DFT results

1. BaBi₂O₅ in #63, conduction electrons: r²SCAN + SOC (remark: The undoped crystal's own electrons and holes change the coefficient by 10 μV/K or more up to 10²⁰ per cm³ at 300 K, up to 10²⁰ at 600 K and up to 10²¹ at 900 K, and the second set's often at heavier doping and lower temperature too. Those values hang on the overlap, and on giving electrons and holes the same relaxation time. r2SCAN can close a real gap. HSE06 gives these bands no gap) S (900 K, doping 1e+18 cm⁻³) -7 μV/K, S (900 K, doping 1e+19 cm⁻³) -9 μV/K, S (900 K, doping 1e+20 cm⁻³) -26 μV/K, S (900 K, doping 1e+21 cm⁻³) -62 μV/K
2. Pt₃AgCu₄ in #25: EAM (force field) cell volume per atom 13.2 Å³ per atom
3. a-Si₂Te₅S₃: r²SCAN+rVV10 (remark: a learned potential made the glass) mass density (ρ) 3.98 g/cc
4. C₁₄H₁₉IN₂ in #2: DFT-HSE06 calculated lowest direct bandgap 4.62 eV, calculated fundamental gap including spin–orbit effects 4.38 eV, calculated lowest direct energy gap with spin–orbit effects 4.38 eV